{"compound": "tetragonal Y₂RuIr", "space_group": "P4/mmm", "method": "r²SCAN", "nearest neighbours (Y–Ru) [Å]": 2.94, "nearest neighbours (Y–Ir) [Å]": 2.96}
{"compound": "Rb4NiAs2", "space_group": "R-3m", "method": "HSE06", "calculated least direct gap [eV]": 1.81}